DFT results

compound  symmetry  system  theory  atomic volume [Å³/atom]
Ta4Ti3W  P4/mmm  -  PET-OMAD-S (machine-learned potential)  16.8
MgCdZnTe₂Se  C2  -  PBEsol  29.5
Cu₂MnSiS₃Se  Cm  at 7.5 GPa  optPBE-vdW  18.1
MgInSbTe  Pmn2₁  -  r2SCAN  34.6